DFT results

Crystal & Symmetry & Theory & Result & expt. \\
\hline
monoclinic indium orthoniobate (InNbO$_4$) & P2/c & r2SCAN with independent particles and G0W0's gap, at long wavelengths & static birefringence Δn (IPA) 0.082; independent-particle refractive index in the long-wavelength limit 2.12 & - \\
Cs3In4Ga5 & I-4m2 & r2SCAN with independent particles and r2SCAN's gap, at long wavelengths & static birefringence Δn (IPA) 0.457; independent-particle refractive index in the long-wavelength limit 5.30 & - \\
cubic stannous oxide (SnO) & Fm-3 & r2SCAN with independent particles and HSE06's gap, at long wavelengths & static birefringence Δn (IPA) 0.000; independent-particle refractive index in the long-wavelength limit 1.79 & SnO (P4/nmm): refractive index = 2.78 (at 589 nm) \\
triclinic Hg$_3$Sb$_2$O$_2$F$_8$ & P-1 & r2SCAN+rVV10 with independent particles and HSE06's gap, at long wavelengths & static birefringence Δn (IPA) 1.028; independent-particle refractive index in the long-wavelength limit 2.18 & - \\
orthorhombic CsLuCdSe$_3$ & Cmcm & r2SCAN with independent particles and HSE06's gap, at long wavelengths & static birefringence Δn (IPA) 0.137; independent-particle refractive index in the long-wavelength limit 2.30 & - \\
monoclinic ordered SnBr$_{1.75}$Cl$_{0.25}$ & Pm & r2SCAN+rVV10 with independent particles and HSE06's gap, at long wavelengths & static birefringence Δn (IPA) 0.116; independent-particle refractive index in the long-wavelength limit 2.36 & - \\
pyrochlore cadmium niobate & - & r2SCAN with independent particles and HSE06's gap, at long wavelengths & static birefringence Δn (IPA) 0.000; independent-particle refractive index in the long-wavelength limit 2.28 & - \\
BiSeBr & Pnma & r2SCAN+rVV10 with independent particles and r2SCAN+rVV10's gap, at long wavelengths & static birefringence Δn (IPA) 0.238; independent-particle refractive index in the long-wavelength limit 2.87 & - \\
tetragonal Sn$_2$Ta$_2$O$_7$ & I4$_1$md & r2SCAN with independent particles and HSE06's gap, at long wavelengths & static birefringence Δn (IPA) 0.060; independent-particle refractive index in the long-wavelength limit 2.41 & - \\
monoclinic Ba$_5$Hf$_3$Sb$_2$O$_{15}$ & C2/m & r2SCAN with independent particles and HSE06's gap, at long wavelengths & static birefringence Δn (IPA) 0.026; independent-particle refractive index in the long-wavelength limit 2.07 & - \\
rhombohedral Hg$_6$(PF$_6$)Te$_4$F$_3$ & R-3 & r2SCAN with independent particles and HSE06's gap, at long wavelengths & static birefringence Δn (IPA) 0.011; independent-particle refractive index in the long-wavelength limit 2.05 & - \\
monoclinic Sr$_3$Ga$_2$Se$_6$ & C2/c & r2SCAN+rVV10 with independent particles and HSE06's gap, at long wavelengths & static birefringence Δn (IPA) 0.077; independent-particle refractive index in the long-wavelength limit 2.37 & - \\
petzite Ag3AuTe2 & - & r2SCAN+rVV10 with independent particles and HSE06's gap, at long wavelengths & static birefringence Δn (IPA) 0.000 & - \\
Na4CdP2 & R-3m & r2SCAN+rVV10 with independent particles and HSE06's gap, at long wavelengths & static birefringence Δn (IPA) 0.616; independent-particle refractive index in the long-wavelength limit 2.41 & - \\
orthorhombic RbSbB$_2$O$_6$ & Pmn2$_1$ & r2SCAN with independent particles and HSE06's gap, at long wavelengths & static birefringence Δn (IPA) 0.041; independent-particle refractive index in the long-wavelength limit 1.64 & - \\
SrCa2Mg6N6 & P-31m & r2SCAN with independent particles and HSE06's gap, at long wavelengths & static birefringence Δn (IPA) 0.083; independent-particle refractive index in the long-wavelength limit 2.22 & - \\
K2SiP2 & Ibam & r2SCAN+rVV10 with independent particles and HSE06's gap, at long wavelengths & static birefringence Δn (IPA) 0.313; independent-particle refractive index in the long-wavelength limit 2.33 & - \\
orthorhombic Na$_4$TiSe$_4$ & Pnma & r2SCAN+rVV10 with independent particles and HSE06's gap, at long wavelengths & static birefringence Δn (IPA) 0.036; independent-particle refractive index in the long-wavelength limit 2.19 & - \\
monoclinic CaAsO$_2$Cl & P2$_1$/m & r2SCAN with independent particles and HSE06's gap, at long wavelengths & static birefringence Δn (IPA) 0.157; independent-particle refractive index in the long-wavelength limit 1.87 & - \\
monoclinic Te$_2$Se & C2 & r2SCAN with independent particles and G0W0's gap, at long wavelengths & static birefringence Δn (IPA) 0.958; independent-particle refractive index in the long-wavelength limit 4.61 & - \\
trigonal ordered Ge$_{0.5}$Si$_{0.5}$P & P3m1 & r2SCAN+rVV10 with independent particles and HSE06's gap, at long wavelengths & static birefringence Δn (IPA) 0.197; independent-particle refractive index in the long-wavelength limit 3.09 & - \\
orthorhombic Ba$_2$ZnAs$_2$ & Ibam & r2SCAN with independent particles and r2SCAN's gap, at long wavelengths & static birefringence Δn (IPA) 0.236; independent-particle refractive index in the long-wavelength limit 3.12 & - \\
orthorhombic K$_4$HfTe$_4$ & Pnma & r2SCAN+rVV10 with independent particles and HSE06's gap, at long wavelengths & static birefringence Δn (IPA) 0.016; independent-particle refractive index in the long-wavelength limit 2.10 & - \\
rhombohedral Na$_3$Cu$_3$As$_2$ & R-3m & r2SCAN+rVV10 with independent particles and HSE06's gap, at long wavelengths & static birefringence Δn (IPA) 0.617; independent-particle refractive index in the long-wavelength limit 3.44 & - \\